Computed values

Sc2O3 [R-3c]; DFT (PBEsol); cell volume (hexagonal axes) 345.2 Å³; number of atoms in the cell 30; volume per atom 11.51 Å³
Ta4Ru5 intermetallic [#139]; PET-OMat-S (machine-learned potential); cell volume 285.7 Å³; number of atoms in the cell 18
TiMo3 intermetallic [#166]; DFT (PBEsol); cell volume (hexagonal axes, 12 atoms) 183.2 Å³
NZP-type CaTi4(PO4)6; DFT (r2SCAN); cell volume (hexagonal axes) 1348 Å³; number of atoms in the cell 105
Ba2MgCdAs4 [I-4m2]; mBEEF; cell volume 434.4 Å³; number of formula units Z 2; volume per atom 27.15 Å³
V6CoPd intermetallic [#200]; DFT (PBEsol); cell volume (8 atoms) 102.0 Å³
In7GaSe4S4 [#156]; PET-MAD-S 1.6+D3(BJ) (machine-learned potential); cell volume (16 atoms) 434.7 Å³
Cu2SiSe3 [#9]; DFT (r2SCAN); cell volume (Z = 4) 496.3 Å³; volume per atom 20.68 Å³
MoCo5Al2 [R-3m]; HISS (remark: doubtful: the run may have ended in a false, metastable or unconverged electronic or spin state); cell volume (hexagonal axes, Z = 3) 318.2 Å³
MgHfZn2 [P4/mmm]; DFT (r2SCAN); cell volume (8 atoms) 139.0 Å³
lithium magnesium beryllium hydride LiMgBe2H7 [#5]; DFT (r2SCAN); cell volume (Z = 2) 186.6 Å³
barium manganese sulfide BaMnS2 [#62]; DFT (r2SCAN); cell volume 406.7 Å³; number of atoms in the cell 16; volume per atom 25.42 Å³
Sc4HfPd5 intermetallic [#123]; DFT (r2SCAN); cell volume (10 atoms) 180.2 Å³
Na2LiBiI6 [R3]; r²SCAN+rVV10; cell volume (hexagonal axes) 1109 Å³; number of atoms in the cell 30
RuRh2Al3 intermetallic [#123]; DFT (LDA); cell volume (6 atoms) 77.38 Å³
tungsten molybdenum gallium boride W4MoGaB2 [#140]; DFT (r2SCAN); cell volume 410.9 Å³; number of formula units Z 4; volume per atom 12.84 Å³